Computed values

At the DFT-r2SCAN level, RhIn2 in Fm-3m shows a cell volume (12 atoms) of 252.5 Å³.
According to DFT-PBE, B2SiTa4V in I4/mcm has a cell volume of 432.3 Å³ and a number of formula units Z of 4.
At the PET-OMat-S (machine-learned potential) level, Lu3O in P63/mcm shows a cell volume (8 atoms) of 173.7 Å³ and a volume per atom of 21.71 Å³.
According to DFT-r2SCAN, Ti6V4Fe3Ir3Bi2 in I-4m2 has a cell volume of 579.6 Å³ and a number of formula units Z of 2.